DFT results

With r²SCAN, we obtain for Ba3MgNb2O9 (P-3m1) a rms displacement along one axis at 0 K (Ba) of 0.035 Å, a rms displacement along one axis at 0 K (Mg) of 0.050 Å, a rms displacement along one axis at 0 K (Nb) of 0.031 Å and a rms displacement along one axis at 0 K (O) of 0.058 Å.